Within DFT (r2SCAN), MgHfCoRh (P4mm) is found to have a ΔE$_f$ of -0.5 eV atom⁻¹.